Simulation summary

compound, space group, theory, atomic volume [A^3/atom]
AsTeBr, P63mc, PET-OMat-S+D3(BJ) (machine-learned potential), 28